[r2SCAN, Reuss's bound at 300 K] Hf2Ni in I4/mcm, no. 140: BR (300 K, r2SCAN) = 131.3 GPa
[r2SCAN, Reuss's bound at 300 K] δ-NiIn: BR (300 K, r2SCAN) = 125.9 GPa
[r2SCAN, Reuss's bound at 300 K] BaTi2O5 (BT2) in C2, no. 5: BR (300 K, r2SCAN) = 122.0 GPa
[r2SCAN, Reuss's bound at 300 K] Mg4ZrN4 in P-1: BR (300 K, r2SCAN) = 107.8 GPa
[r2SCAN, Reuss's bound at 300 K] Li3Pd2Be13 in P-6m2: BR (300 K, r2SCAN) = 98.4 GPa
[r2SCAN+rVV10, Reuss's bound at 300 K] pilsenite (Bi4Te3): BR (300 K, r2SCAN) = 29.7 GPa